Calculated properties

compound, space group, method, remark, magnetic moment [μB/atom]
Lu2YCu, P4/mmm, DFT (r2SCAN), the magnetic order is undecided, 0.17